Simulation summary

## barium copper sulfide fluoride (P4/nmm)
LAK results
unit cell volume (Z = 2): 157.4 Å³

## cubanite (CuFe2S3) (Pnma)
rVV10 results
unit cell volume: 437.8 Å³
number of formula units Z: 4
volume per atom: 18.24 Å³

## Ni3In2Sb (P6/mmm)
r2SCAN meta-GGA results
unit cell volume (6 atoms): 102.2 Å³
volume per atom: 17.03 Å³

## IrCuZn4 (P4/mmm)
BLYP results
unit cell volume (Z = 1): 108.7 Å³
volume per atom: 18.12 Å³

## ordered W0.25Mo0.75Se2 (P-6m2)
r2SCAN+rVV10 results
unit cell volume: 247.8 Å³
number of atoms in the cell: 12

## CaTcF6 (Fm-3m)
WC results
unit cell volume: 570.6 Å³
number of formula units Z: 4
volume per atom: 17.83 Å³

## α-MnB2O4
r2SCAN+U results
unit cell volume (Z = 8): 466.5 Å³

## Nb2VMo (P4/mmm)
mBEEF results
unit cell volume: 63.50 Å³
number of atoms in the cell: 4

## CoIn2 (I4/mcm)
SevenNet-0 (machine-learned potential) results
unit cell volume (12 atoms): 229.4 Å³
volume per atom: 19.12 Å³

## LiGeSeS (P-1)
r2SCAN+D4 results
unit cell volume: 1068 Å³
number of atoms in the cell: 48

## ordered Cs1.5Na0.5LaRuO6 (P-4m2)
DFT (PBEsol) results
unit cell volume: 311.9 Å³
number of atoms in the cell: 20

## Ba3AsI2 (C2/m)
r2SCAN+rVV10 results
unit cell volume (24 atoms): 981.6 Å³

## Ca6Pd3Cu (P21/m)
r2SCAN meta-GGA results
unit cell volume: 546.4 Å³
number of atoms in the cell: 20
volume per atom: 27.32 Å³

## Pd2GeSi (P21)
PET-MAD-S 1.6 (machine-learned potential) results
unit cell volume: 122.1 Å³
number of formula units Z: 2
volume per atom: 15.26 Å³

## ordered AlP0.5As0.5 (P3m1)
DFT (PBE) results
unit cell volume: 88.60 Å³
number of atoms in the cell: 4
volume per atom: 22.15 Å³

## LiCoOSe (R3m)
DFT (PBEsol) results
unit cell volume (hexagonal axes, Z = 3): 148.1 Å³